First-principles data

r²SCAN run on SrRhCd2 (space group Cmcm), (112) surface finished: work function φ = 3.3 eV
r²SCAN run on ScRhAu2(100) (space group No. 123), outermost layer half a plane of RhAu, subsurface ScAu finished: work function φ = 4.6 eV
r²SCAN run on V4CuTe8(001) (space group No. 216), d_slab = 16.1 Å finished: work function φ = 5.2 eV
r²SCAN run on perovskite SrOsO3(001) (space group No. 62), outermost layer 2 O, subsurface O finished: work function φ = 4.9 eV
mTASK run on Mg3Y2Sc (space group P4/mmm), (110) surface, 7.8 Å film finished: work function φ = 3.4 eV
r²SCAN run on MgZr3Zn4(101) (space group No. 139) finished: work function φ = 3.9 eV
r²SCAN run on Y5Ge6(001) (space group No. 65), outermost layer half a plane of Y2Ge4, subsurface Y3Ge2 finished: work function φ = 3.3 eV
HSE06 run on W2Mo3 (space group I4/mmm), (110) surface, 8.9 Å film finished: work function φ = 4.8 eV
r²SCAN run on BaMgZn4(11-20) (space group No. 191) finished: work function φ = 3.4 eV
r²SCAN run on HfTa2NbN4(11-20) (space group No. 156), d_slab = 6.0 Å finished: work function φ = 4.0 eV
r²SCAN run on Sr2Rh3IrSb4 (space group P-4m2), (101) surface, ending in 2 Sr over IrSb finished: work function φ = 2.2 eV
r²SCAN run on Mo3In(210) (space group No. 223) finished: work function φ = 4.3 eV
r²SCAN run on C14 ZrOs2(0001), outermost layer Zr, subsurface 3 Os finished: work function φ = 2.5 eV
r²SCAN run on HfTiNbC3(010) (space group No. 44) finished: work function φ = 3.7 eV
rVV10 run on CsCl-type VRu(110), d_slab = 6.3 Å finished: work function φ = 4.9 eV
r²SCAN run on Ir3Sn2Bi(10-12) (space group No. 189) finished: work function φ = 4.5 eV
HSE06 run on TiNbMoCo(010) (space group No. 44), d_slab = 4.3 Å finished: work function φ = 3.9 eV
r²SCAN+SOC run on L12 TaRh3 (space group Pm-3m), (111) surface, 8.9 Å film finished: work function φ = 4.9 eV
r²SCAN run on Y4Pd3Ga16(101) (space group No. 123) finished: work function φ = 4.1 eV
r²SCAN run on GaAl2C (space group P63/mmc), (10-11) surface, ending in Ga over Al and C finished: work function φ = 4.0 eV
r²SCAN run on CaAg2Sn (space group Pmmn), (001) surface, 10.6 Å film finished: work function φ = 3.2 eV
r²SCAN run on KV4O10 (space group Cmcm), (021) surface, ending in KO2 over V finished: work function φ = 5.5 eV
PBEsol run on Hf3Al2, slab model of the (100) surface, ca. 11 Å thick, outermost aluminum exchanged for gallium finished: work function φ = 3.8 eV
r²SCAN run on niobium indium carbide MAX phase(0001), outermost layer Nb, subsurface C finished: work function φ = 4.7 eV